Calculations on EuLu₂Se₄ [Pnma, No. 62] with r²SCAN+rVV10 yield a unit cell volume of 721.8 Å³, a number of formula units Z of 4 and a volume per atom of 25.78 Å³.

With DFT (r2SCAN), we obtain for Cu₃Cd₂Zn₂Al₃Te₈Se₂ [C2, No. 5] a unit cell volume (40 atoms) of 1115 Å³ and a volume per atom of 27.87 Å³.

With DFT (r2SCAN), we obtain for LaRhAsF [P4/nmm] a unit cell volume of 142.2 Å³, a number of formula units Z of 2 and a volume per atom of 17.77 Å³.

With hybrid DFT (HSE06), we obtain for InAl₂AsSb₂ [P3m1, No. 156] a unit cell volume of 173.7 Å³ and a number of formula units Z of 1.

With SevenNet-l3i5 (machine-learned potential), we obtain for Sr₂SbAsO₆ [C2/m, No. 12] a unit cell volume (20 atoms) of 275.0 Å³.

With DFT (PBEsol), we obtain for RhNi₂Cu₂ [I4/mmm, No. 139] a unit cell volume (Z = 2) of 114.8 Å³.

With r²SCAN+U, we obtain for Li₂CuUO₄ [I4/mmm, No. 139] a unit cell volume (16 atoms) of 171.8 Å³ and a volume per atom of 10.74 Å³.

With DFT (r2SCAN), we obtain for ZnAlN [P3m1] a unit cell volume of 959.4 Å³ and a number of formula units Z of 26.

Calculations on ScRuCo₂C [P4/mmm, No. 123] with MACE-MPA-0 (machine-learned potential) yield a unit cell volume of 59.40 Å³ and a number of atoms in the cell of 5.

Calculations on ScGa3O6 [R3] with DFT (PBEsol) yield a unit cell volume (hexagonal axes) of 305.9 Å³, a number of formula units Z of 3 and a volume per atom of 10.20 Å³.

Calculations on TaNbCN [P4/mmm, No. 123] with BLYP yield a unit cell volume (Z = 1) of 46.17 Å³ and a volume per atom of 11.54 Å³.

Calculations on TmRh₂P₂ [P3̄m1, No. 164] with DFT (r2SCAN) yield a unit cell volume of 83.35 Å³ and a number of atoms in the cell of 5.

With DFT (PBEsol), we obtain for Fr₂Cs₂CuBr₃ [Cmmm, No. 65] a unit cell volume of 763.2 Å³, a number of atoms in the cell of 16 and a volume per atom of 47.70 Å³.

With DFT (r2SCAN), we obtain for MgWRu₂ [P4/mmm, No. 123] a unit cell volume of 59.52 Å³ and a number of formula units Z of 1.

Calculations on WCo₅ [P6₃/mmc, No. 194] with DFT (r2SCAN) yield a unit cell volume of 268.3 Å³, a number of atoms in the cell of 24 and a volume per atom of 11.18 Å³.

With r²SCAN+rVV10, we obtain for gamma-SeO₂ a unit cell volume (Z = 8) of 333.6 Å³ and a volume per atom of 13.90 Å³.

With DFT (LDA), we obtain for TaSiC₂ [R3m, No. 160] a unit cell volume (hexagonal axes) of 143.5 Å³, a number of atoms in the cell of 12 and a volume per atom of 11.96 Å³.

Calculations on TiIr2Al3 [P-3m1] with MACE-MPA-0 (machine-learned potential) yield a unit cell volume of 89.92 Å³ and a number of formula units Z of 1.

Calculations on Sn₃S [R3̄c, No. 167] with PET-OMat-S (machine-learned potential) yield a unit cell volume (hexagonal axes, Z = 6) of 649.0 Å³.

With PET-OMat-S+D3(BJ) (machine-learned potential), we obtain for CsKMg2SbAs [Imm2] a unit cell volume of 747.7 Å³ and a number of formula units Z of 4.

Calculations on LiHS [Pcca] with AM05 yield a unit cell volume of 387.2 Å³ and a number of atoms in the cell of 24.

Calculations on SrPdAs [Cmcm, No. 63] with optPBE-vdW yield a unit cell volume of 292.6 Å³ and a number of formula units Z of 4.

Calculations on hcp Al with PET-OMAD-S (machine-learned potential) yield a unit cell volume (2 atoms) of 32.57 Å³.

With DFT (PBEsol), we obtain for NaTiNBr [R3m, No. 160] a unit cell volume (hexagonal axes) of 189.8 Å³, a number of atoms in the cell of 12 and a volume per atom of 15.81 Å³.

With DFT (PBEsol), we obtain for W₂Nb₂V₃CrC₆ [Pm, No. 6] a unit cell volume (14 atoms) of 146.2 Å³ and a volume per atom of 10.44 Å³.

With DFT (PBE), we obtain for RbNaSe [Pnma, No. 62] a unit cell volume (Z = 4) of 372.6 Å³.

Calculations on Mo₂O₅ [I4̄, No. 82] with hybrid DFT (HSE06) yield a unit cell volume (Z = 10) of 910.7 Å³.

With PET-OMat-S (machine-learned potential), we obtain for Mg2PbGeN4 [Pmn21] a unit cell volume (Z = 2) of 219.6 Å³.

Calculations on CoNi2Cu2 [I4/mmm] with MACE-MPA-0 (machine-learned potential) yield a unit cell volume (Z = 2) of 114.1 Å³.

Calculations on Ba₂CuTe₃ [P6̄, No. 174] with PET-OMat-S (machine-learned potential) yield a unit cell volume (Z = 1) of 298.2 Å³.

Calculations on rhombohedral Sb [R-3m] with DFT (PBE) yield a unit cell volume (hexagonal axes) of 191.7 Å³ and a number of atoms in the cell of 6.

With DFT (r2SCAN), we obtain for Na2FeIO6 [P21/c] a unit cell volume (20 atoms) of 218.2 Å³ and a volume per atom of 10.91 Å³.